Computed values

formula & symmetry & theory & result \\
\hline
Ta$_{2}$Ag & Fmmm, #69 & WC & density of states within about 0.2 eV of the Fermi level 0.671 states/eV per atom; mean Fermi velocity 4.575 10⁵ m/s \\
ScCu$_{5}$Sn$_{2}$ & P4/mmm, #123 & r2SCAN meta-GGA & nearest neighbours (Cu–Cu) 2.62 Å; nearest neighbours (Cu–Sn) 2.62 Å; nearest neighbours (Sc–Cu) 2.81 Å \\